Computed values

We ran r2SCAN meta-GGA on Rh5Sc2B2Sb (space group P4/mbm) and found that its ħω_p is 3.69 eV, its rms band velocity at the Fermi level is 5.19 ×10⁵ m/s, its ρλ is 20.3 ×10⁻¹⁶ Ω m², its ωp,min is 2.05 eV, its Drude plasma energy (maximum over directions) is 5.70 eV and its resistivity scaling figure of merit ρλ for the best axis is 8.89 ×10⁻¹⁶ Ω m².

When PbBi2Po4 (space group R-3m) is calculated with r2SCAN+rVV10, the E_exf is 24.3 meV/Å^2, the exfoliation energy is 62 meV/atom and the ionization potential (IP) of the isolated layer is 5.05 eV.

When SnPbBa2O6 (space group C2/m) is calculated with r2SCAN meta-GGA, the lowest zone-centre optic mode frequency (negative when imaginary) is 39.91 cm⁻¹.

When the (001) surface of BiAcOS2 (space group P4/nmm) is calculated with r2SCAN+rVV10, the surface IP is 5.33 eV.

When ordered HfSTe0.5Se0.5 (space group Pmc2_1) is calculated with HSE06+D3(BJ), the calculated VBM–CBM gap is 0.34 eV.

When C26H18Cl2N2Pd (space group P-1) is calculated with r2SCAN+rVV10, the energy above the convex hull is 202 meV/atom, the cohesive energy is 5.33 eV/atom and the density is 1.67 g/cm^3.

When TaSbO5 (space group C2/c) is calculated with r2SCAN meta-GGA, the rigidity modulus is 114 GPa and the E-modulus is 293 GPa.

We ran r2SCAN+rVV10 shifted to the HSE06 gap on C14H34B18CoOS4 (space group P1) and found that its calculated absorption onset relative to the band gap is 1.93 eV, its lowest photon energy with direct absorption coefficient α_dir ≥ 10 μm⁻¹ is 2.79 eV, its α_direct at λ = 589 nm is 0.00 per μm and its limiting efficiency of a 0.5-micrometre-thick solar cell based on the direct absorption spectrum is 1.7 %.